First-principles data

- Fe–Si–B metallic glass (73 at.% Fe, 5 at.% Si and 22 at.% B): r2SCAN meta-GGA (remark: a learned potential made the glass) lattice vibrational entropy at room temperature 2.84 k_B per atom, zero-point energy 52.3 meV/atom
- a-Ta₀.₅Bi₀.₃Al₀.₁₂Nb₀.₀₈Ox: r²SCAN+rVV10 (remark: a learned potential made the glass) lattice vibrational entropy at room temperature 2.66 k_B per atom, zero-point energy 67.8 meV/atom
- Co–Fe–Ni–B metallic glass (62 at.% Co, 14 at.% Fe, 7 at.% Ni and 17 at.% B): r2SCAN meta-GGA (remark: a learned potential made the glass) lattice vibrational entropy at room temperature 3.15 k_B per atom, zero-point energy 45.8 meV/atom
- a-Sb–Te–Se (5 at.% Sb, 8 at.% Te and 87 at.% Se): r²SCAN+rVV10 (remark: a learned potential made the glass) lattice vibrational entropy at room temperature 5.48 k_B per atom, zero-point energy 22.9 meV/atom